Simulation summary

Compound  Space group  Functional  Result
Y2GeWO8  I-4m2  r²SCAN  unit-cell volume (Z = 2) 331.2 Å³
SrAs2O6  P-31m  PBE  unit-cell volume (Z = 1) 116.3 Å³
AlGaNi3  R-3m  r²SCAN  unit-cell volume (hexagonal axes, Z = 6) 345.0 Å³; volume per atom 11.50 Å³
Pt2CoO3  C2  r2SCAN+U  unit-cell volume (24 atoms) 273.4 Å³
Pd2Pt2Fe3Mn  Pmmm  r2SCAN+rVV10  unit-cell volume 111.9 Å³; number of formula units Z 1; volume per atom 13.99 Å³
AlCu4Ba2Si  P-3m1  r²SCAN  unit-cell volume 176.5 Å³; number of atoms in the cell 8
NbSCl  Pmmn  vdW-DF3-opt2  unit-cell volume 115.7 Å³; number of formula units Z 2; volume per atom 19.28 Å³
ScTiTaO6  P-31c  TPSS  unit-cell volume (18 atoms) 208.8 Å³
Rh6Sr2As5  I4/mmm  r²SCAN  unit-cell volume (Z = 2) 491.1 Å³
PdZr2Si2  Immm  PBEsol  unit-cell volume 166.4 Å³; number of formula units Z 2; volume per atom 16.64 Å³
In2ScF5  C2/c  r²SCAN  unit-cell volume (Z = 4) 583.7 Å³; volume per atom 18.24 Å³
TiCo4Cu  F-43m  r²SCAN  unit-cell volume (Z = 4) 288.0 Å³
IrBa2O4  I4/mmm  r2SCAN+rVV10  unit-cell volume 212.5 Å³; number of atoms in the cell 14
NbMo4N4  I4/m  r²SCAN  unit-cell volume 195.0 Å³; number of formula units Z 2
AlV3N  Cmcm  HSE06  unit-cell volume (20 atoms) 233.6 Å³
hawleyite (cadmium monosulfide)  -  optB88-vdW  unit-cell volume 205.8 Å³; number of formula units Z 4; volume per atom 25.72 Å³
Fe2VAs3  Pm  PBE  unit-cell volume 343.0 Å³; number of formula units Z 4; volume per atom 14.29 Å³
NiY6Br10  P-1  r²SCAN  unit-cell volume 535.0 Å³; number of atoms in the cell 17; volume per atom 31.47 Å³
GaAl2InSc4N8  P2/m  PET-MAD-S 1.6+D3(BJ) (machine-learned potential)  unit-cell volume (16 atoms) 166.9 Å³; volume per atom 10.43 Å³
La6SbSe3S2  C2/m  r2SCAN+rVV10  unit-cell volume (Z = 2) 678.7 Å³
La2SbSe  R-3m  r2SCAN+D3(BJ)-ATM  unit-cell volume (hexagonal axes) 377.2 Å³; number of formula units Z 3
Zn2Mg5O7  Immm  PBEsol  unit-cell volume 264.8 Å³; number of formula units Z 2
AlH2SICl2  P21  r2SCAN+rVV10  unit-cell volume 330.4 Å³; number of atoms in the cell 14; volume per atom 23.60 Å³
Mg7Zn8OsC16O48  R-3  r²SCAN  unit-cell volume (hexagonal axes) 2237 Å³; number of formula units Z 3; volume per atom 9.320 Å³